Computed values

With r2SCAN, we obtain for Rb2PbCl4 in C2/m a cell volume V of 453.7 Å³ and a number of formula units Z of 2.
Calculations on Tl4PbTe3 in #140 with r2SCAN+rVV10 yield a cell volume V (32 atoms) of 1034 Å³ and a volume per atom of 32.30 Å³.
Calculations on FeCoPdNi in P2/m with SevenNet-l3i5 (machine-learned potential) yield a cell volume V (Z = 1) of 49.37 Å³.
Calculations on yttrium trinitrate in #146 with r2SCAN yield a cell volume V (hexagonal axes) of 719.9 Å³, a number of formula units Z of 3 and a volume per atom of 18.46 Å³.
With PBE0, we obtain for LaInSe2 in #4 a cell volume V of 224.0 Å³ and a number of atoms in the cell of 8.
With r2SCAN, we obtain for Mn2In in #63 (remark: not the ground state; doubtful: it relaxed to a cell whose proportions differ from the given one's by over 8%) a cell volume V (12 atoms) of 206.9 Å³ and a volume per atom of 17.24 Å³.
With r2SCAN, we obtain for dirhodium trioxide(II) a cell volume V of 202.9 Å³ and a number of atoms in the cell of 20.
With r2SCAN, we obtain for YPd2As2 in #164 a cell volume V (Z = 1) of 98.07 Å³ and a volume per atom of 19.61 Å³.
Calculations on ordered AlTe0.25Se0.25S0.5 in #8 with r2SCAN+D3(BJ) yield a cell volume V of 397.4 Å³ and a number of atoms in the cell of 16.
With HSE06, we obtain for potassium metaplumbate in #36 a cell volume V (Z = 4) of 448.6 Å³.
Calculations on SrCa5Te6 in #12 with optB86b-vdW yield a cell volume V of 780.5 Å³ and a number of formula units Z of 2.
With PBEsol, we obtain for Fe2PtPd in #47 a cell volume V (Z = 1) of 53.20 Å³ and a volume per atom of 13.30 Å³.